{"compound": "SrPb₂Sn", "space_group": "P4/mmm", "method": "DFT-PBEsol", "magnetic moment per formula unit [μB]": 0.00}
{"compound": "AgFeVF6", "space_group": "P42nm", "method": "DFT-r2SCAN", "remark": "another spin order may be lower", "magnetic moment per formula unit [μB]": 6.05}
{"compound": "Rb₂Ag₂CrS₄", "space_group": "Ibam", "method": "r²SCAN+rVV10", "remark": "the magnetic order is undecided", "magnetic moment per formula unit [μB]": 0.00}
{"compound": "CaNiScO₄", "space_group": "P2/c", "method": "DFT-HSE06", "remark": "the magnetic order is undecided", "magnetic moment per formula unit [μB]": 0.00}
{"compound": "Ba₄PdSeBr₂", "space_group": "P2/m", "method": "r²SCAN+rVV10", "magnetic moment per formula unit [μB]": 1.5}
{"compound": "MoSiP", "space_group": "P4/nmm", "method": "DFT-r2SCAN", "magnetic moment per formula unit [μB]": 0.00}
{"compound": "Co4Pd5", "space_group": "I4/mmm", "method": "DFT-r2SCAN", "magnetic moment per formula unit [μB]": 9.39}
{"compound": "Gd₂Hf₂O₇", "space_group": "Fd3̄m", "method": "DFT-r2SCAN", "magnetic moment per formula unit [μB]": 0.00}
{"compound": "BaYNiF7", "space_group": "C2/c", "method": "DFT-r2SCAN", "remark": "another spin order may be lower", "magnetic moment per formula unit [μB]": 2.0}
{"compound": "Na2ZnS2", "space_group": "Ibam", "method": "DFT-HSE06", "magnetic moment per formula unit [μB]": 0.00}
{"compound": "ZrTiFeAl₃", "space_group": "R3m", "method": "WC", "remark": "another spin order may be lower", "magnetic moment per formula unit [μB]": 1.50}
{"compound": "La2SiO5", "space_group": "P21/c", "method": "DFT-HSE06", "magnetic moment per formula unit [μB]": 0.00}
{"compound": "MnO", "space_group": "R3̄m", "method": "DFT-HSE06", "magnetic moment per formula unit [μB]": 0.00}
{"compound": "YMgPtIn₄", "space_group": "P4/mmm", "method": "DFT-r2SCAN", "magnetic moment per formula unit [μB]": 0.00}
{"compound": "Al₂ZrS₅", "space_group": "P3m1", "method": "r²SCAN+rVV10", "magnetic moment per formula unit [μB]": 0.00}
{"compound": "Fe₂OS", "space_group": "R3m", "method": "DFT-PBE", "magnetic moment per formula unit [μB]": 0.00}